* TiSn$_{6}$O$_{8}$ [F$\bar{4}$3m, No. 216]: r2SCAN total magnetic moment per formula unit 0.00 μB
* Cu3HfO5 [P-1]: r²SCAN+U magnetic moment 0.00 μB per formula unit
* Ta2ReS4Se2 [P3m1]: LDA net magnetic moment per formula unit 0.29 μB
* MgZn$_{3}$S$_{4}$ [I$\bar{4}$2m, No. 121]: HSEsol total spin moment per formula unit 0.00 μB
* eta-Hf3N2 [R-3m]: r2SCAN magnetic moment per formula unit 0.00 μB
* L12 LaPd3 [Pm-3m]: PBE total spin moment per formula unit 0.00 μB
* SbAsOSeS [P2$_{1}$, No. 4]: r²SCAN+D4 net moment 0.00 μB per formula unit
* YScSe2 [R-3m]: r²SCAN+rVV10 magnetic moment 0.00 μB/formula unit
* MgFeAg$_{2}$ [Pmma, No. 51]: r2SCAN (remark: the magnetic order is undecided) net magnetic moment per formula unit 2.82 μB
* ZrNb$_{3}$C$_{4}$ [R$\bar{3}$m, No. 166]: r²SCAN+rVV10 total magnetic moment 0.00 μB/formula unit
* FePd6Pt5 [Immm]: r2SCAN net moment per formula unit 6.73 μB
* LiPbCu$_{2}$F$_{7}$ [Cc, No. 9]: HSE06 magnetic moment per formula unit 0.00 μB
* monoclinic trirutile CrTa$_{2}$O$_{6}$: r²SCAN+U+rVV10 net moment 0.00 μB/formula unit
* Heusler MnPd2Ge [Fm-3m]: LDA magnetic moment 4.00 μB per formula unit
* KNaC$_{2}$ [Pnma, No. 62]: r2SCAN magnetic moment per formula unit 0.00 μB
* CoRuBr$_{6}$ [C2/m, No. 12]: r²SCAN+rVV10 (remark: another spin order may be lower) magnetic moment 4.91 μB/formula unit
* Ti$_{3}$Co$_{3}$SiGe$_{2}$ [P$\bar{6}$, No. 174]: r2SCAN (remark: another spin order may be lower) magnetic moment per formula unit 1.51 μB
* Ru$_{5}$Pt [Cmmm, No. 65]: r2SCAN total magnetic moment 0.00 μB per formula unit
* Mg$_{2}$SbI [I$\bar{4}$2d, No. 122]: PBEsol total magnetic moment per formula unit 0.00 μB
* Ca2Au5Zn5 [Pmmm]: r2SCAN magnetic moment per formula unit 0.00 μB
* BiTeSe$_{3}$ [P1, No. 1]: r²SCAN+rVV10 net magnetic moment 0.00 μB per formula unit
* layered antiperovskite Na$_{4}$OI$_{2}$: r²SCAN+rVV10 total spin moment per formula unit 0.00 μB
* Na3Mn2S4 [C2/c]: r2SCAN total magnetic moment per formula unit 0.00 μB
* UPdSb$_{2}$ [P4/nmm, No. 129]: MS0 (remark: not the ground state) total magnetic moment per formula unit 1.92 μB
* BaAgAuTe$_{2}$ [Pnma, No. 62]: r²SCAN+rVV10 magnetic moment 0.00 μB/formula unit
* Mg$_{8}$Hg$_{3}$Al$_{2}$Se$_{12}$S$_{2}$ [P$\bar{4}$m2, No. 115]: r²SCAN+rVV10 total spin moment per formula unit 0.00 μB
* MgB2C2 [Pnnm]: r2SCAN total spin moment 0.00 μB per formula unit
* ZnB2Se4 [I-4]: r²SCAN+rVV10 net moment 0.00 μB/formula unit
* NbMn$_{2}$Ga$_{5}$ [I4/mmm, No. 139]: r2SCAN total spin moment 5.69 μB/formula unit
* Ba$_{2}$FeCrO$_{5}$ [P6$_{3}$/mmc, No. 194]: r²SCAN+U total spin moment 0.00 μB/formula unit
* ZrAu$_{2}$Cd [Fm$\bar{3}$m, No. 225]: r2SCAN net moment 0.00 μB/formula unit
* 4H-cadmium diiodide [P6$_{3}$mc, No. 186]: r²SCAN+D4 magnetic moment 0.00 μB/formula unit